{"compound": "Ge1 K2 O1 S2", "space_group": "C2/m, monoclinic", "method": "r2SCAN", "volume of the unit cell [Å³]": 613.4, "number of atoms in the cell": 24}
{"compound": "diopside (CaMgSi2O6)", "space_group": "C2/c", "method": "PET-OMat-S (machine-learned potential)", "cell volume V [Å³]": 457.0, "number of formula units Z": 4}
{"compound": "α-cristobalite silicon dioxide", "method": "PET-MAD-S 1.6 (machine-learned potential)", "cell volume V (Z = 4) [Å³]": 172.5}
{"compound": "Mg1 N1 Sc1 Y2", "space_group": "P4/mmm, tetragonal", "method": "PBEsol", "volume of the conventional unit cell (5 atoms) [Å³]": 104.5}
{"compound": "Nb2Mo2S7Se", "space_group": "P3m1", "method": "r2SCAN+D3(BJ)", "unit cell volume [Å³]": 227.2, "number of atoms in the cell": 12}
{"compound": "Cs2TiVBr6", "space_group": "P-3m1", "method": "r2SCAN+U+rVV10", "unit cell volume (10 atoms) [Å³]": 317.6}
{"compound": "Ga4AsSb3", "space_group": "P-4m2", "method": "TM", "conventional cell volume (8 atoms) [Å³]": 213.9}
{"compound": "FeRhPtAl", "space_group": "Pmmm", "method": "PET-OMat-S (machine-learned potential)", "unit cell volume [Å³]": 56.03, "number of atoms in the cell": 4, "volume per atom [Å³]": 14.01}
{"compound": "Co1 O4 Pr1 Sr1", "space_group": "I4mm, tetragonal", "method": "r2SCAN", "conventional cell volume (14 atoms) [Å³]": 175.0, "volume per atom [Å³]": 12.50}
{"compound": "Pb2HgTe3", "space_group": "P-3m1", "method": "PET-OMAD-S (machine-learned potential)", "cell volume V (6 atoms) [Å³]": 187.0}
{"compound": "CaCu5-type NdPt₅", "method": "r2SCAN", "volume of the conventional unit cell (Z = 1) [Å³]": 110.5}
{"compound": "SrSnF6", "space_group": "Fm-3m", "method": "r2SCAN", "cell volume V (Z = 4) [Å³]": 671.3, "volume per atom [Å³]": 20.98}
{"compound": "Ga4 N4 O1 Zn1", "space_group": "R3m, rhombohedral", "method": "r2SCAN", "cell volume (hexagonal axes) [Å³]": 345.3, "number of atoms in the cell": 30, "volume per atom [Å³]": 11.51}
{"compound": "Fe1 Ru1 Si2 Y2", "space_group": "P4̄m2, tetragonal", "method": "r2SCAN", "volume of the conventional unit cell (6 atoms) [Å³]": 111.2}
{"compound": "Nb1 O4 V1", "space_group": "I4̄m2, tetragonal", "method": "PET-OMat-S (machine-learned potential)", "volume of the conventional unit cell (12 atoms) [Å³]": 155.0}
{"compound": "BaSrPd2Ge6", "space_group": "Amm2", "method": "r2SCAN", "volume of the unit cell [Å³]": 425.0, "number of atoms in the cell": 20}
{"compound": "rock-salt ScSb", "space_group": "Fm-3m", "method": "r2SCAN", "cell volume V (8 atoms) [Å³]": 203.8}
{"compound": "Ca2 Fe3 Mn5 O24 Sr6", "space_group": "P2, monoclinic", "method": "r2SCAN+U", "volume of the conventional unit cell (Z = 1) [Å³]": 440.4}
{"compound": "Co1 Zr2", "space_group": "I4/mcm, tetragonal", "method": "r2SCAN", "cell volume V [Å³]": 223.4, "number of atoms in the cell": 12, "volume per atom [Å³]": 18.62}
{"compound": "Mn1 O6 Pr2 Ti1", "space_group": "Fm3̄m, cubic", "method": "PET-OMat-S (machine-learned potential)", "remark": "not the ground state", "cell volume [Å³]": 502.8, "number of atoms in the cell": 40}
{"compound": "Ni1 Ti2 W1", "space_group": "P4/mmm, tetragonal", "method": "SevenNet-l3i5 (machine-learned potential)", "unit cell volume [Å³]": 59.23, "number of atoms in the cell": 4}
{"compound": "Ag1 B4 C4 Ga1", "space_group": "P2/m, monoclinic", "method": "PBE", "cell volume [Å³]": 106.0, "number of atoms in the cell": 10, "volume per atom [Å³]": 10.60}
{"compound": "WMoN2", "space_group": "R3", "method": "PBEsol", "unit cell volume (hexagonal axes) [Å³]": 354.8, "number of atoms in the cell": 36, "volume per atom [Å³]": 9.855}
{"compound": "tetragonal SrHfO3", "space_group": "I4/mcm", "method": "RPBE", "volume of the conventional unit cell (Z = 4) [Å³]": 287.4, "volume per atom [Å³]": 14.37}
{"compound": "In3GaH12", "space_group": "R-3m", "method": "PBEsol", "unit cell volume (hexagonal axes) [Å³]": 746.2, "number of formula units Z": 3}
{"compound": "delafossite CuAlO2", "space_group": "R-3m", "method": "PBE+U", "unit-cell volume (hexagonal axes) [Å³]": 124.3, "number of atoms in the cell": 12}
{"compound": "Co4 Cu1 Ni3 Pt2", "space_group": "Cm, monoclinic", "method": "PBEsol", "unit cell volume [Å³]": 232.4, "number of formula units Z": 2}
{"compound": "Au2SnSb", "space_group": "Imma", "method": "r2SCAN", "unit cell volume [Å³]": 739.8, "number of atoms in the cell": 32}
{"compound": "H1 N1 Sr1", "space_group": "I4mm, tetragonal", "method": "PBEsol", "cell volume V (Z = 2) [Å³]": 84.03, "volume per atom [Å³]": 14.01}
{"compound": "Hf1 Si2 Zr1", "space_group": "Pmmm, orthorhombic", "method": "PBEsol", "unit cell volume [Å³]": 69.07, "number of atoms in the cell": 4}
{"compound": "CsICl2", "space_group": "P63/mmc", "method": "r2SCANh+SOC", "cell volume [Å³]": 427.1, "number of atoms in the cell": 8}
{"compound": "Cd2 Hg1 S2 Se1", "space_group": "P3m1, trigonal", "method": "LDA", "unit cell volume [Å³]": 153.2, "number of formula units Z": 1}